Simulation summary

KLaCdO3 [P21/m]
functional: r2SCAN
Cd–O nearest-neighbor distance: 2.36 Å
La–O nearest-neighbor distance: 2.41 Å
K–O nearest-neighbor distance: 2.64 Å

Li1 Pu4 Tl5 [P4/mmm]
functional: r2SCAN
Li–Tl nearest-neighbor distance: 2.94 Å
Pu–Tl nearest-neighbor distance: 3.36 Å

LiNi6O6F [I4/mmm]
functional: r²SCAN+U
Ni–O nearest-neighbor distance: 2.07 Å
Li–F nearest-neighbor distance: 2.08 Å
Li–O nearest-neighbor distance: 2.08 Å